Computed values

Q: What does N12 give for BaIrGeO6 in P312 (remark: other calculations of this phase find no net moment)?
A: The total magnetic moment is 2.60 μB per formula unit.

Task: estimate the r²SCAN result for CuMnVO4 in Cmcm.
Answer: total magnetic moment 0.00 μB per formula unit

Q: What does HISS give for CrTe2 in Pa-3 (remark: other calculations of this phase find no net moment)?
A: The total magnetic moment is 4.00 μB per formula unit.

Task: estimate the r²SCAN result for Al2Ba3Ge3 in Fdd2, No. 43.
Answer: total magnetic moment 0.00 μB per formula unit

Q: What does r²SCAN give for KNa4MnO4 in Pmn21 (remark: another spin order may be lower)?
A: The total magnetic moment is 4.0 μB per formula unit.

Q: What does r²SCAN give for KIO3 in Pc?
A: The total magnetic moment is 0.00 μB per formula unit.

Task: estimate the PBE0 result for Mg2ZnTeO6 in P-1.
Answer: total magnetic moment 0.00 μB per formula unit

Task: estimate the r²SCAN result for Zr2ScN2Te in P6_3/mmc, No. 194.
Answer: total magnetic moment 0.00 μB per formula unit

Task: estimate the r²SCAN result for Co2Ge3S8 in P-4, No. 81.
Answer: total magnetic moment 0.00 μB per formula unit

Task: estimate the r²SCAN result for indium nitride in Pnma, No. 62.
Answer: total magnetic moment 0.00 μB per formula unit

Task: estimate the PBE result for LaBa4SbSe4 in P4/nmm, No. 129.
Answer: total magnetic moment 0.00 μB per formula unit

Task: estimate the r²SCAN result for SnZn4Ge4As6Te in F-43m, No. 216.
Answer: total magnetic moment 0.00 μB per formula unit

Task: estimate the AM05 result for SnMn3 in P6_3/mmc, No. 194 (remark: in its own antiferromagnetic order).
Answer: total magnetic moment 0.00 μB per formula unit

Q: What does PBEsol give for BiSnLa in Cmcm, No. 63?
A: The total magnetic moment is 0.00 μB per formula unit.

Task: estimate the PBEsol result for AlCoNi in Cmcm, No. 63 (remark: another spin order may be lower).
Answer: total magnetic moment 1.49 μB per formula unit

Task: estimate the PBEsol result for ZnMnO2 in P3m1, No. 156 (remark: not the ground state).
Answer: total magnetic moment 4.95 μB per formula unit

Q: What does r²SCAN give for Sc4Ra5O11 in Cmce, No. 64?
A: The total magnetic moment is 0.00 μB per formula unit.

Q: What does r²SCAN+rVV10 give for Bi8Rh3Fe in Cm, No. 8?
A: The total magnetic moment is 0.00 μB per formula unit.

Q: What does PBEsol+SOC give for Mn2La2O3S2 in I4/mmm, No. 139?
A: The total magnetic moment is 0.00 μB per formula unit.

Task: estimate the r²SCAN+rVV10 result for Rb3Ba2La3Pt4Zn4C12 in P-3m1.
Answer: total magnetic moment 0.00 μB per formula unit

Task: estimate the r²SCAN+D4 result for tungsten hexachloride in R-3, No. 148.
Answer: total magnetic moment 0.00 μB per formula unit

Task: estimate the r²SCAN result for UScPb2S6 in P2_1/c, No. 14.
Answer: total magnetic moment 0.00 μB per formula unit

Q: What does r²SCAN give for Ti2Be2Ba4KB6O18ICl2 in P4_2nm, No. 102?
A: The total magnetic moment is 0.00 μB per formula unit.

Q: What does optB86b-vdW give for 2H-MoSeS in P63mc?
A: The total magnetic moment is 0.00 μB per formula unit.